Compound  Space group  Theory  Remark  Result
SnP₂Se₆  R3  DFT-r2SCAN  -  net magnetic moment 0.00 μB per formula unit
NbMoRuCo3  R3m  MGGAC  another spin order may be lower  total spin moment 5.85 μB per formula unit
thallium indium tungsten oxide (TlInWO₆)  P321  DFT-HSE06  -  total spin moment per formula unit 0.00 μB
hematite (Fe₂O₃)  -  vdW-DF2  in its own antiferromagnetic order  net magnetic moment 0.00 μB/formula unit
Ru-Rh-Ni-Al compound RuRhNiAl  F-43m  WC  another spin order may be lower  magnetic moment per formula unit 0.54 μB
yttrium manganese antimonide (YMnSb₂)  P4/nmm  PBEsol+SOC  -  total spin moment per formula unit 0.00 μB
lead manganese tungsten oxide (PbMnWO₆)  P312  DFT-r2SCAN  another spin order may be lower  net magnetic moment 3.00 μB per formula unit
platinum gold molybdenum oxide (PtAu₂MoO₆)  C2/c  DFT-r2SCAN  -  total spin moment 0.00 μB per formula unit